time-dependent r2SCAN run on molybdenum iridium carbide Mo2Ir2C (#166) finished: main peak of electron energy loss by TDDFT = 28.9 eV